When Ni₄CuGa₃ (P4/mmm, no. 123) is calculated with DFT (r2SCAN), the permittivity at 633 nm (ε1) is -5.1 and the permittivity at 633 nm (ε2) is 13.

We ran DFT (r2SCAN) on La₃Mg₃Pt₂In (P6̄2m, no. 189) and found that its permittivity at 633 nm (ε1) is -7.7 and its permittivity at 633 nm (ε2) is 17.